First-principles data

monoclinic Ga2Ti2O7 (P2/m) | r²SCAN | formation energy from the elements: -2.75 eV per atom